According to r²SCAN, K2NiF4-type F<sub>4</sub>MgRb<sub>2</sub> [I4/mmm, no. 139] has a highest polar LO phonon frequency of 510 cm-1.
According to r²SCAN, NdPd3S4 [Pm-3n] has a reflectivity (450 nm) of 37 %, a reflectivity (550 nm) of 37 %, a reflectivity (633 nm) of 44 % and a reflectivity (650 nm) of 44 %.
At the GGA-PBEsol level, B<sub>4</sub>MnW [Immm, no. 71] (remark: without LO-TO splitting) shows a highest optical phonon frequency at Γ of 872 cm-1.
At the r²SCAN level, ZnP3 [Pmmn] shows a luminous transmittance of a 10 nm thick film of 69 %, an energy width ΔE of the hyperbolic window of 1.72 eV and a ⟨ε<sub>2</sub>^inter⟩ (800–2500 nm) of 0.23.